Task: estimate the r2SCAN meta-GGA result for a Ni2Ga3 contact on AlN (0001).
Answer: interface energy 2.31 J/m2